Calculated properties

[r²SCAN] Bi3TlPt2 (Pm, No. 6): unit cell volume (Z = 1) = 160.0 Å³
[r²SCAN-L] ordered Ga0.875Al0.125 (Fm-3m, No. 225): volume of the conventional unit cell = 574.7 Å³, number of atoms in the cell = 32
[r²SCAN+rVV10] La5GeTe4 (I4/m, No. 87): volume of the conventional unit cell = 664.4 Å³, number of formula units Z = 2
[PBEsol] Cu2PtAg (P2/c, No. 13): unit cell volume = 110.4 Å³, number of atoms in the cell = 8, volume per atom = 13.80 Å³
[CHGNet 0.3.0 (machine-learned potential)] δ-HfN: conventional cell volume = 93.11 Å³, number of formula units Z = 4
[PBEsol] SnAuAg2 (P3m1, No. 156): cell volume = 75.41 Å³, number of formula units Z = 1
[RPBE] AlTi (P-6m2, No. 187): unit cell volume = 34.22 Å³, number of atoms in the cell = 2
[r²SCAN] Gd3O(CO3)3(OH) (C2, No. 5): cell volume V = 1594 Å³, number of formula units Z = 8
[MACE-MPA-0 (machine-learned potential)] ScYAlN3 (P3m1): unit-cell volume = 69.32 Å³, number of atoms in the cell = 6
[MACE-MPA-0 (machine-learned potential)] Ge5SnS5Se (P3m1, No. 156): unit cell volume = 267.6 Å³, number of formula units Z = 1
[r²SCAN+rVV10] Hg3As4O12I2 (P-1, No. 2): conventional cell volume = 345.9 Å³, number of atoms in the cell = 21
[PBEsol] Cr2B (I4/mcm, No. 140): unit cell volume = 109.5 Å³, number of formula units Z = 4
[PBEsol] SrCaHgSn (I-4m2): unit-cell volume = 233.4 Å³, number of atoms in the cell = 8
[PET-MAD-S 1.6 (machine-learned potential)] InPdNb3Hf (P1, No. 1): unit cell volume = 221.5 Å³, number of formula units Z = 2
[PBEsol] Cu3Au-type Pt3Hf: conventional cell volume (Z = 1) = 63.33 Å³
[PBEsol] AlTl (R-3m, No. 166): unit cell volume (hexagonal axes) = 138.6 Å³, number of formula units Z = 3, volume per atom = 23.09 Å³
[PET-OMat-S (machine-learned potential)] CoRuZrSi2 (I-4m2, No. 119): conventional cell volume = 147.2 Å³, number of atoms in the cell = 10
[r²SCAN+rVV10] BaBe(CN2)2 (Pnma): unit cell volume = 436.5 Å³, number of atoms in the cell = 32
[r²SCAN] Ti2In3N5 (P-3, No. 147): unit cell volume = 1057 Å³, number of formula units Z = 8
[r²SCAN] GaTaZr (P4/nmm, No. 129): unit cell volume = 113.8 Å³, number of atoms in the cell = 6, volume per atom = 18.97 Å³
[PET-MAD-S 1.6 (machine-learned potential)] RhPtMo2 (P4/mmm, No. 123): volume of the conventional unit cell = 59.09 Å³, number of formula units Z = 1, volume per atom = 14.77 Å³
[r²SCAN] Ta2PbO6 (P4/mmm, No. 123): volume of the conventional unit cell (9 atoms) = 124.7 Å³, volume per atom = 13.85 Å³
[r²SCAN] Pt3YSi (P4mm, No. 99): cell volume V = 88.35 Å³, number of formula units Z = 1
[r²SCAN+rVV10] Ta4BTe4 (Pbam, No. 55): cell volume V (36 atoms) = 891.0 Å³